Simulation summary

We ran SG4 on ordered Mg0.5Hg0.5S (space group C2/m) and found that its formation enthalpy is -0.70 eV per atom.
When SnInGaOx glass (Sn:In:Ga = 43:33:24) is calculated with r2SCAN+rVV10 (remark: a learned potential made the glass), the material density is 6.44 g cm⁻³.
When OsCuCl6 (space group C2/m) is calculated with r2SCAN+rVV10, the average self-force constant of Cu is 127 N/m, the average self-force constant of Os is 324 N/m and the average self-force constant of Cl is 103 N/m.
We ran r2SCAN+rVV10 on La6CP2 (space group P21/c) and found that its phosphorus 3p band centre (filled states only, Fermi level at zero) is -2.83 eV.